First-principles data

rev-vdW-DF2 gives a 2D slab of orthorhombic SnGeSeTe (Pmc21, #26) (1L nanosheet) a cleavage energy of 0.50 J/m2.
LDA predicts that a 2D slab of α-GeSe (Pnma, #62) (3L) has a cleavage energy of 0.47 J/m2.
rev-vdW-DF2 gives a 2D slab of rhombohedral B2CSe (R3m, #160) (3L) a cleavage energy of 0.44 J/m2.
PBE+D3(BJ) predicts that a 2D slab of monoclinic Hf2SSe2Te (Pm, #6) (2L) has a cleavage energy of 0.42 J/m2.
LDA predicts that a sheet of 6H-CdI2 (P-3m1) (4 layers) has a cleavage energy of 0.12 J/m2.
PBE+D3(BJ) gives a 2D slab of rhombohedral Pt3SeS5 (R3, #146) (2L) a cleavage energy of 0.63 J/m2.
r²SCAN+D3(BJ) gives a 2D slab of trigonal InGaS2 (P-3m1, #164) (1L nanosheet) a cleavage energy of 0.26 J/m2.
r²SCAN+rVV10 predicts that a 2D slab of rhombohedral BiSbSe2Te (R3m, #160) (2L) has a cleavage energy of 0.31 J/m2.
rev-vdW-DF2 gives a 2D slab of monoclinic Sn3Ge5S3Se5 (Pm, #6) (1L nanosheet) a cleavage energy of 0.47 J/m2.
PBE+D3(BJ) predicts that a 2D slab of monoclinic In5GaSe6 (Cm, #8) (1L nanosheet) has a cleavage energy of 0.30 J/m2.
r²SCAN+rVV10 predicts that a sheet of α-SnO (P4/nmm) (2 layers) has a cleavage energy of 0.52 J/m2.
PBE+D3(BJ) predicts that a 2D slab of monoclinic WMo3SeTe7 (Pm, #6) (2L) has a cleavage energy of 0.59 J/m2.
r²SCAN+D3(BJ)-ATM predicts that a sheet of Sn2S3Se (Cm) (4 layers) has a cleavage energy of 0.23 J/m2.
PBE+D3(BJ) gives a 2D slab of trigonal HfSeTe (P3m1, #156) (4L) a cleavage energy of 0.48 J/m2.
PBE+D3(BJ) predicts that a 2D slab of trigonal WSeTe (P-3m1, #164) (3L) has a cleavage energy of 0.64 J/m2.
PBE+D3(BJ) gives a sheet of FeS (P4/nmm) (3 layers) (remark: doubtful) a cleavage energy of 0.54 J/m2.